DFT (r2SCAN) predicts that the O 1s core level of antiperovskite Sr3GeO (Pnma) (reference: IrO2, in space group 136) has an EB measured from E_VBM of 529.90 eV, a core-electron binding energy shift (ΔCEBE) of -0.10 eV, an initial-state contribution to the binding energy shift of -1.08 eV and a core-hole screening contribution to the binding energy shift of 0.98 eV.
hybrid DFT (HSE06) predicts that the O 1s core level of tetragonal perovskite BaTiO3 has an EB measured from E_VBM of 526.39 eV.
DFT (r2SCAN) predicts that the Cu 2p core level of CuInCr4S8 (F-43m) (reference: copper, in space group 225) has an EB measured from E_VBM of 931.70 eV, a core-electron binding energy shift (ΔCEBE) of -1.00 eV, an initial-state contribution to the binding energy shift of -1.64 eV and a core-hole screening contribution to the binding energy shift of 0.63 eV.
DFT (r2SCAN) gives the Hg 4f core level of cinnabar (HgS) (P3221) (reference: mercury, in space group 166) an EB measured from E_VBM of 99.62 eV, a core-electron binding energy shift (ΔCEBE) of -0.28 eV, an initial-state contribution to the binding energy shift of -0.98 eV and a core-hole screening contribution to the binding energy shift of 0.70 eV.
hybrid DFT (HSE06) predicts that the O 1s core level of Zn2Ge3O8 (P4_332) has an EB measured from E_VBM of 527.07 eV.
DFT (r2SCAN) gives the Si 2p core level of pyrochlore Sc2Si2O7 (Fd-3m) (reference: silicon, in space group 227) an EB measured from E_VBM of 100.01 eV, a core-electron binding energy shift (ΔCEBE) of 1.22 eV, an initial-state contribution to the binding energy shift of -0.50 eV and a core-hole screening contribution to the binding energy shift of 1.72 eV.